Calculations on the (011) surface plane of LaY₇O₁₂ (space group C2/c, No. 15) with r2SCAN yield a surface energy γ of 1.00 J m-2.
With r2SCAN, we obtain for the (100) surface of BeCN2 (space group I-4m2) a surface energy γ of 0.51 J m-2.
With r2SCAN, we obtain for the (131) surface plane of La₂ThSc₃Bi₄Sb₂ (space group C2/m, No. 12) a surface energy γ of 0.54 J m-2.
Calculations on the (11-20) surface plane of PdAu₂ (space group R-3m, No. 166) (film thickness 4.3 Å) with HSE06 (remark: doubtful: it includes the strain energy of another functional's geometry) yield a surface energy γ of 1.24 J m-2.
With r2SCAN, we obtain for the (10-1) surface of Sr2Cu(BO3)2 (space group P21/c) (ending in O (out of BO) over Sr, B (out of BO) and O) a surface energy γ of 0.90 J m-2.
Calculations on the (110) surface of Sr2PdAg (space group Fm-3m) (7.9 Å film) with HISS (remark: doubtful: it includes the strain energy of another functional's geometry) yield a surface energy γ of 0.50 J m-2.
Calculations on the (110) surface plane of Y₅PtZn₄ (space group P4/mmm, No. 123) (film thickness 10.0 Å) with PBEsol yield a surface energy γ of 1.19 J m-2.
With r2SCAN+rVV10, we obtain for the (211) surface plane of indium(I) tetrafluoroborate (space group Pnma, No. 62) (remark: perhaps lowered by a distortion) a surface energy γ of 0.17 J m-2.
With r2SCAN, we obtain for the (010) surface plane of Na₂Y₂B₂TeO₁₀ (space group P2₁/c, No. 14) a surface energy γ of 0.75 J m-2.
With LDA, we obtain for the (100) surface plane of Mn₃Fe₄ (space group C2/m, No. 12) (film thickness 8.0 Å) (remark: doubtful: it includes the strain energy of another functional's geometry) a surface energy γ of 3.95 J m-2.
With r2SCAN+rVV10, we obtain for the (010) surface of Ga6P5Sb (space group Cm) (11.7 Å film) a surface energy γ of 1.08 J m-2.
With r2SCAN, we obtain for the (101) surface plane of D8m pentamolybdenum trisilicide a surface energy γ of 2.44 J m-2.
Calculations on the (112) surface plane of ScV₂Al₄ (space group I4/mmm, No. 139) with r2SCAN yield a surface energy γ of 1.85 J m-2.
Calculations on the (100) surface plane of FrCuO (space group Cmcm, No. 63) (film thickness 6.1 Å) with HISS+SOC (remark: doubtful: it includes the strain energy of another functional's geometry) yield a surface energy γ of 0.15 J m-2.
With HSE06, we obtain for the (110) surface plane of CaNbRh₂ (space group P4/mmm, No. 123) (film thickness 8.9 Å) (remark: doubtful: it includes the strain energy of another functional's geometry) a surface energy γ of 1.39 J m-2.
Calculations on the (010) surface plane of NaErTi₂O₆ (space group Pmn2₁, No. 31) with r2SCAN yield a surface energy γ of 1.05 J m-2.
Calculations on the (10-11) surface plane of La₃MnAlS₇ (space group P6₃, No. 173) with r2SCAN yield a surface energy γ of 0.78 J m-2.
Calculations on the (110) surface plane of manganese ditelluride (space group Pnnm, No. 58) (top layer Te, then Te and 2 Mn) with r2SCAN yield a surface energy γ of 0.46 J m-2.
With r2SCAN, we obtain for the (001) surface plane of Ca₂Au₅Zn₅ (space group Pmmm, No. 47) a surface energy γ of 0.92 J m-2.
With r2SCAN+U, we obtain for the (010) surface plane of Y₄Cu₂O₇ (space group C2/m, No. 12) a surface energy γ of 0.94 J m-2.
With r2SCAN, we obtain for the (201) surface plane of OsSn (space group P2₁3, No. 198) (remark: may be polar) a surface energy γ of 1.00 J m-2.
With r2SCAN, we obtain for the (10-13) surface plane of CaCuP (space group P6₃/mmc, No. 194) a surface energy γ of 1.10 J m-2.
Calculations on the (0001) surface plane of Fe₂Ga₃ (space group P-3m1, No. 164) (top layer Ga, then Fe) with r2SCAN yield a surface energy γ of 1.53 J m-2.
With r2SCAN, we obtain for the (10-13) surface plane of Sc₂Zr₃N₄ (space group P-3m1, No. 164) a surface energy γ of 1.45 J m-2.